Simulation summary

1. InO (indium(II) oxide) in #92: GGA-PBEsol threshold energy for strong absorption (10 per micrometer) 2.659 eV, reflectance at 589 nm 18.66 %, optical constant n at 589 nm 2.521, extinction coefficient at 589 nm 0.000, optical constant n at 193 nm 1.264, extinction coefficient at 193 nm 1.246
2. SnIn₂SiO₆ in #157: DD-r2SCANH threshold energy for strong absorption (10 per micrometer) 4.997 eV, reflectance at 589 nm 8.385 %, optical constant n at 589 nm 1.815, extinction coefficient at 589 nm 0.000, optical constant n at 193 nm 2.048, extinction coefficient at 193 nm 0.389
3. Ag2Li2TiS4 in I-42m, -1% uniaxial strain along [001]: PBE0 threshold energy for strong absorption (10 per micrometer) 4.033 eV, reflectance at 589 nm 16.19 %, optical constant n at 589 nm 2.347, extinction coefficient at 589 nm 0.000, optical constant n at 193 nm 1.496, extinction coefficient at 193 nm 1.364
4. PbMgP₂ in #122: GGA-PBEsol threshold energy for strong absorption (10 per micrometer) 1.314 eV, reflectance at 589 nm 35.73 %, optical constant n at 589 nm 3.251, extinction coefficient at 589 nm 1.471, optical constant n at 193 nm 1.361, extinction coefficient at 193 nm 2.343
5. B₆As₅Sb in #6: GGA-PBEsol threshold energy for strong absorption (10 per micrometer) 3.137 eV, reflectance at 589 nm 31.56 %, optical constant n at 589 nm 3.564, extinction coefficient at 589 nm 0.007, optical constant n at 193 nm 2.050, extinction coefficient at 193 nm 3.402
6. Lu₂Ba₃Se₆ in #139: GGA-PBEsol threshold energy for strong absorption (10 per micrometer) 2.649 eV, reflectance at 589 nm 25.61 %, optical constant n at 589 nm 3.038, extinction coefficient at 589 nm 0.175, optical constant n at 193 nm 1.823, extinction coefficient at 193 nm 1.882
7. thortveitite (Sc2Si2O7) in C2/m, at 10 GPa: LC-ωPBE threshold energy for strong absorption (10 per micrometer) 13.08 eV, reflectance at 589 nm 4.743 %, optical constant n at 589 nm 1.557, extinction coefficient at 589 nm 0.000, optical constant n at 193 nm 1.611, extinction coefficient at 193 nm 0.000; vs experiment: Sc2Si2O7 (thortveitite, C2/m) at ambient pressure: refractive index 1.756 (single crystal, at 589 nm, least principal value)
8. CoNaRb₂H₆ in #164, +3.6% shear strain between [0001] and [1-100]: HSE threshold energy for strong absorption (10 per micrometer) 5.064 eV, reflectance at 589 nm 6.525 %, optical constant n at 589 nm 1.686, extinction coefficient at 589 nm 0.000, optical constant n at 193 nm 1.554, extinction coefficient at 193 nm 0.694